crystal & symmetry & functional & result \\
\hline
EuAuSi & P63/mmc & r2SCAN & unit-cell volume 275.9 Å³; number of formula units Z 4 \\
Li4NCl & R-3m & PBEsol & volume of the conventional unit cell (hexagonal axes, 18 atoms) 221.7 Å³ \\